Computed values

* PtBr2 in I41/a: r²SCAN+rVV10 magnetic moment 0.00 μB/formula unit
* MgTi4C2N3 in P3m1: r²SCAN magnetic moment 0.00 μB/formula unit
* CoRh3Pt12 in P4/mmm: r²SCAN magnetic moment 8.76 μB/formula unit
* K$_{2}$CuCoF$_{6}$ in P4/mmm: r²SCAN+U magnetic moment 2.0 μB/formula unit
* Zr$_{3}$MnIn$_{6}$ in Pm: HSE06 (remark: another spin order may be lower) magnetic moment 3.86 μB/formula unit
* RbAgInF$_{6}$ in C2: r²SCAN magnetic moment 1.00 μB/formula unit
* CuAu-ordered AgInSe$_{2}$ in P-4m2: r²SCAN magnetic moment 0.00 μB/formula unit
* Ra$_{3}$MnTa$_{2}$O$_{9}$ in P-3m1: r²SCAN+U magnetic moment 0.00 μB/formula unit
* Na6Pt2Te3 in P6/mmm: r²SCAN+rVV10 magnetic moment 0.00 μB/formula unit
* zinc blende GaN in F-43m: r²SCANh magnetic moment 0.00 μB/formula unit
* MnNiPdO$_{6}$ in P312: LDA (remark: another spin order may be lower) magnetic moment 3.00 μB/formula unit
* TiO$_{2}$ in Fmm2: r²SCAN magnetic moment 0.00 μB/formula unit